Simulation summary

- cubic AlIrLiZr in F-43m: SevenNet-l3i5 (machine-learned potential) single-crystal elastic constant C11 125.4 GPa, single-crystal elastic constant C12 136.1 GPa, single-crystal elastic constant C44 71.07 GPa
- C15 Cr2Zr: DFT (r2SCAN) (remark: in the listed cell's axes, as a mean over any domains of the calculated I4_1/amd structure) single-crystal elastic constant C11 153 GPa, single-crystal elastic constant C12 46.8 GPa, single-crystal elastic constant C13 46.8 GPa, single-crystal elastic constant C33 153 GPa, single-crystal elastic constant C44 49.2 GPa, single-crystal elastic constant C66 49.2 GPa